{"formula": "CuS2", "sg": "R-3m", "xc": "r2SCAN+rVV10", "unit cell volume (hexagonal axes, Z = 3) [Å³]": 145.4}
{"formula": "As1 N1 O1", "sg": "Cc, monoclinic", "xc": "MACE-MPA-0 (machine-learned potential)", "unit cell volume [Å³]": 193.4, "number of atoms in the cell": 12, "volume per atom [Å³]": 16.12}